## BaSn3O4 in P-62c, interstitial Al
the study of a defect (r²SCAN, against HSE06's band edges) results
formation energy of the defect with the Fermi level at mid-gap, under growth conditions that favour it: 4.20 eV
interstitial formation energy at mid-gap (elemental reference): 0.10 eV

## AsIn₇P₆ in R3, rhombohedral, H in an interstitial position
the study of a defect (r²SCAN+rVV10, against HSE06's band edges) results
formation energy of the defect with the Fermi level at mid-gap, under growth conditions that favour it: 1.55 eV

## chalcopyrite silver aluminum telluride, Ag vacancy
the study of a defect (r²SCAN, against HSE06's band edges) results
formation energy of the defect with the Fermi level at mid-gap, under growth conditions that favour it: -0.23 eV

## Sc3Ga5O12 in Ia-3d, interstitial C
the study of a defect (r²SCAN, against HSE06's band edges) results
formation energy of the defect with the Fermi level at mid-gap, under growth conditions that favour it: 4.39 eV

## Sr2Ti3O8 in C2/m, Ni on Ti's site
the study of a defect (r²SCAN, against HSE06's band edges) results
formation energy of the defect with the Fermi level at mid-gap, under growth conditions that favour it: 1.05 eV
defect formation energy at mid-gap on the lowest-energy site under the most favorable growth conditions: 1.05 eV